Ga$_{3}$Pt$_{4}$Sc$_{2}$ (C2/m) by r2SCAN => hull distance 96 meV atom⁻¹, E$_{coh}$ 5.35 eV atom⁻¹, density of states at the Fermi energy 0.26 per eV per atom, band-structure Sommerfeld coefficient γ$_{band}$ 5.40 mJ/(mol K²), crystal density 11.76 g/cm³, ΔE$_{f}$ with SOC -0.954 eV atom⁻¹
Zn$_{3}$IrTi (P2$_{1}$/m) by r2SCAN => hull distance 70 meV atom⁻¹, E$_{coh}$ 3.61 eV atom⁻¹, density of states at the Fermi energy 0.34 per eV per atom, band-structure Sommerfeld coefficient γ$_{band}$ 4.00 mJ/(mol K²), crystal density 9.68 g/cm³, ΔE$_{f}$ with SOC -0.365 eV atom⁻¹
AlNi$_{4}$Sr$_{2}$Ge$_{3}$ (P$\bar{4}$m2) by r2SCAN => hull distance 91 meV atom⁻¹, E$_{coh}$ 4.21 eV atom⁻¹, density of states at the Fermi energy 0.65 per eV per atom, band-structure Sommerfeld coefficient γ$_{band}$ 15.4 mJ/(mol K²), crystal density 6.29 g/cm³
GdLiSi (P$\bar{6}$2m) by r2SCAN => hull distance 0.0 meV atom⁻¹, E$_{coh}$ 4.04 eV atom⁻¹, density of states at the Fermi energy 0.05 per eV per atom, band-structure Sommerfeld coefficient γ$_{band}$ 0.39 mJ/(mol K²), crystal density 5.15 g/cm³
MnSb$_{4}$ (C2/m) by r2SCAN+rVV10 => hull distance 94 meV atom⁻¹, E$_{coh}$ 2.93 eV atom⁻¹, density of states at the Fermi energy 0.40 per eV per atom, band-structure Sommerfeld coefficient γ$_{band}$ 4.65 mJ/(mol K²), crystal density 6.31 g/cm³, ΔE$_{f}$ with SOC -0.001 eV atom⁻¹
Zr5Sb4 (P63/mcm) by r2SCAN => hull distance 49 meV atom⁻¹, E$_{coh}$ 5.07 eV atom⁻¹, density of states at the Fermi energy 0.70 per eV per atom, band-structure Sommerfeld coefficient γ$_{band}$ 14.85 mJ/(mol K²), crystal density 7.82 g/cm³, ΔE$_{f}$ with SOC -0.776 eV atom⁻¹
Ga$_{3}$AuBa (I4mm) by r2SCAN => hull distance 14 meV atom⁻¹, E$_{coh}$ 3.38 eV atom⁻¹, density of states at the Fermi energy 0.40 per eV per atom, band-structure Sommerfeld coefficient γ$_{band}$ 4.70 mJ/(mol K²), crystal density 7.98 g/cm³, ΔE$_{f}$ with SOC -0.591 eV atom⁻¹
Al$_{4}$RuLaGe$_{2}$ (P4/mmm) by r2SCAN => hull distance 32 meV atom⁻¹, E$_{coh}$ 4.64 eV atom⁻¹, density of states at the Fermi energy 0.28 per eV per atom, band-structure Sommerfeld coefficient γ$_{band}$ 5.20 mJ/(mol K²), crystal density 5.44 g/cm³